When La2TiNbGe2 [P-4m2] (fixed Y2TiNbGe2 cell) is calculated with HISS, the computed band gap is 0.00 eV.
When electrons in Cs3ZnCl5 [I4/mcm] is calculated with r2SCAN+SOC, the Seebeck coefficient at 900 K (doping 1e+18 per cm³) is -538 μV/K, the Seebeck coefficient at 900 K (doping 1e+19 per cm³) is -341 μV/K and the Seebeck coefficient at 900 K (doping 1e+20 per cm³) is -158 μV/K.
When Tb3CuSiS7 [P6_3] is calculated with DFT-r2SCAN, the rms displacement at 298 K (Tb, c) is 0.089 Å, the rms displacement at 298 K (Tb, perpendicular to c) is 0.082 Å, the rms displacement at 298 K (Cu, c) is 0.129 Å, the rms displacement at 298 K (Cu, perpendicular to c) is 0.087 Å, the rms displacement at 298 K (Si, c) is 0.072 Å and the rms displacement at 298 K (Si, perpendicular to c) is 0.081 Å.
When BaNb2O4 [Pbcm] is calculated with HSE06+SOC, the undoped carriers of each sign (900 K) is 2e+16 per cm³.
We ran DFT-r2SCAN on Ti4CuAu3 [P4mm] and found that its interband ε2 (0.5 eV) is 11, its interband ε2 (0.75 eV) is 30, its interband ε2 (1 eV) is 33, its interband ε2 (1.25 eV) is 27, its interband ε2 (1.5 eV) is 26 and its interband ε2 (2 eV) is 30.
We ran DFT-r2SCAN on NiPdSn [P2_1/m] and found that its plasma frequency is 4.25 eV, its rms Fermi velocity is 5.00 ×10⁵ m/s, its resistivity times mean free path is 15.7 ×10⁻¹⁶ Ω m², its lowest plasma frequency is 3.63 eV, its highest plasma frequency is 5.20 eV and its resistivity times mean free path along best axis is 11.8 ×10⁻¹⁶ Ω m².
We ran r2SCAN+rVV10 on C5H11Cl2NO2PtS [P1] and found that its energy above hull is 162 meV/atom, its cohesive energy is 4.21 eV/atom, its density is 2.81 g/cm³ and its formation energy with spin-orbit coupling is -0.445 eV/atom.
When ordered Ba0.25Sr0.75O [Cmmm] (at T = 300 K) is calculated with DFT-r2SCAN, the median free path (heat carriers) is 33 nm, the median speed (heat carriers) is 2.9 km/s and the median lifetime (heat carriers) is 11 ps.